Computed values

* Ce₃In (Pm3̄m, No. 221): r²SCAN 450 nm reflectance 56 %, 550 nm reflectance 61 %, 633 nm reflectance 66 %, 650 nm reflectance 65 %
* Ba3In (P63/mmc): r²SCAN 450 nm reflectance 46 %, 550 nm reflectance 45 %, 633 nm reflectance 48 %, 650 nm reflectance 50 %
* Zr10Ga3Bi3 (P-62m): r²SCAN 450 nm reflectance 45 %, 550 nm reflectance 53 %, 633 nm reflectance 52 %, 650 nm reflectance 52 %
* Hf₂NiN (Cmcm, No. 63): r²SCAN 450 nm reflectance 53 %, 550 nm reflectance 49 %, 633 nm reflectance 54 %, 650 nm reflectance 55 %